| compound | space group | method | total magnetic moment [μB/formula unit] |
|---|---|---|---|
| gamma-Fe2SiO4 | No. 227 | r2SCAN+U | 0.00 |
| Mg7SiN6 | Ibam | r²SCAN | 0.00 |